Calculated properties

r²SCAN gives TlOF (Fddd, No. 70) a unit cell volume of 680.2 Å³, a number of atoms in the cell of 48 and a volume per atom of 14.17 Å³.